DFT results

Compound, Symmetry, Case, Theory, Remark, Result
CuSr₂O₂I, R-3m, -, DFT-PBEsol, -, softest optical mode frequency at q = 0 (negative if unstable) 54.31 cm-1; mean clamped-ion dielectric constant 4.220; coefficient of linear expansion at 300 K averaged over the three principal axes 11.72 10⁻⁶/K; Grüneisen γ(300 K) 1.113; Cp (300 K) 134.40 J/(mol K); S at 298.15 K 200.76 J/(mol K)
LaNi4Sn2, I4/mcm, -, DFT (r2SCAN), -, energy above hull (E_hull) 8 meV/atom; E_coh 4.56 eV/atom; DOS(EF) 0.56 per eV per atom; bare electronic specific heat coefficient γ 9.24 mJ/(mol K²); crystal density 8.66 g cm⁻³; formation energy per atom including spin-orbit coupling -0.405 eV/atom
amorphous Si73Ba17Ge10 oxide, -, -, r²SCAN+rVV10, a learned potential made the glass, S_vib(300 K) 2.06 k_B per atom; phonon zero-point energy 94.1 meV/atom
Zn₂LaLiGe₂, P-3m1, -, DFT (r2SCAN), -, energy above hull (E_hull) 0.0 meV/atom; E_coh 3.30 eV/atom; DOS(EF) 0.10 per eV per atom; bare electronic specific heat coefficient γ 1.44 mJ/(mol K²); crystal density 6.14 g cm⁻³
amorphous Ag10Se90, -, -, r²SCAN+rVV10, a learned potential made the glass, S_vib(300 K) 5.46 k_B per atom; phonon zero-point energy 22.8 meV/atom
KSr₄B₃O₉, Ama2, -, DFT (r2SCAN), -, vibrational contribution to the entropy at 50 K 27 J/(mol K); vibrational contribution to the entropy at 100 K 102 J/(mol K); vibrational contribution to the entropy at 200 K 245 J/(mol K); vibrational contribution to the entropy at 298 K 355 J/(mol K); vibrational contribution to the entropy at 600 K 592 J/(mol K); vibrational contribution to the entropy at 1000 K 790 J/(mol K)
nickel monoselenide (NiSe), Fm-3m, -, PBEsol+DMFT, -, electronic heat capacity coefficient 4.728 mJ/(mol K²)
Ni₃BaP₇, Imm2, element: Ba, "r²SCAN, harmonic, at constant volume", -, isochoric heat capacity at 298 K from r2SCAN harmonic lattice dynamics 243 J/(mol K)